Calculated properties

crystal  space group  method  unit cell volume [Å³]  number of formula units Z  volume per atom [Å³]
tetragonal TiIrO$_{4}$  I4$_{1}$md, no. 109  hybrid DFT (HSE06)  251.1  4  10.46